Calculated properties

Compound, Symmetry, Theory, Remark, Result
glassy 31.6SiO2-29.4SrO-13Al2O3-26ZrO2 (mol%), -, r2SCAN+rVV10, a learned potential made the glass, optical dielectric constant 3.03; ε_s 10.7
Zr5AgSn3, P63/mcm, r2SCAN meta-GGA, -, rms displacement of Zr along c at 298 K 0.090 Å; u_rms of Zr perpendicular to c at 298 K 0.088 Å; rms displacement of Ag along c at 298 K 0.110 Å; u_rms of Ag perpendicular to c at 298 K 0.141 Å; rms displacement of Sn along c at 298 K 0.088 Å; u_rms of Sn perpendicular to c at 298 K 0.083 Å